DFT results

Ba$_3$PBi (space group P$\bar{6}$m2)
functional: PET-OMat-S (machine-learned potential)
conventional cell volume (Z = 1): 251.6 Å³
volume per atom: 50.31 Å³

CuZr2As3 (space group P-4m2)
functional: WC
conventional cell volume (Z = 1): 107.8 Å³

monoclinic Ba$_2$TiO$_4$
functional: r2SCANh
conventional cell volume (28 atoms): 495.3 Å³

Hf$_2$VPd$_2$ (space group I4/mmm)
functional: PBEsol
conventional cell volume (10 atoms): 170.7 Å³

LaFeSiH (space group P4/nmm)
functional: r2SCAN
conventional cell volume: 132.9 Å³
number of atoms in the cell: 8

KZnGaF$_6$ (space group P312)
functional: r2SCAN
conventional cell volume (9 atoms): 135.8 Å³
volume per atom: 15.09 Å³

ScBiSbInO$_6$ (space group R3)
functional: PBEsol
conventional cell volume (hexagonal axes): 425.1 Å³
number of atoms in the cell: 30

Pb$_2$TeO$_5$ (space group C2/c)
functional: HSE06+D3
conventional cell volume: 458.9 Å³
number of atoms in the cell: 32